Computed values

PET-OMAD-S (machine-learned potential) run on TaN (#109) finished: conventional cell volume = 85.24 Å³, number of formula units Z = 4